| Compound | Symmetry | Method | Result |
|---|---|---|---|
| CsDyCdSe3 | Cmcm | optB86b-vdW | cell volume V 740.4 Å³; number of atoms in the cell 24 |
| K3B5PO13H2 | P2/c | DFT-r2SCAN | volume of the unit cell (Z = 2) 593.3 Å³ |
| LiBaBiCl6 | P312 | DFT-r2SCAN | cell volume V 270.9 Å³; number of formula units Z 1 |
| RbPtWO6 | Imma | DFT-r2SCAN | cell volume V 528.8 Å³; number of atoms in the cell 36; volume per atom 14.69 Å³ |
| ScIn4N5 | I-4m2 | r2SCAN+rVV10 | unit cell volume 304.8 Å³; number of formula units Z 2 |
| Zn3Rh2Ba | P6/mmm | DFT-HSE06 | volume of the conventional unit cell (Z = 1) 115.2 Å³ |
| In2Ba3Ge2 | Immm | PET-OMat-S (machine-learned potential) | conventional cell volume 496.5 Å³; number of formula units Z 2 |
| Al4Ca3Si2 | P-62m | DFT-r2SCAN | conventional cell volume 210.2 Å³; number of formula units Z 1 |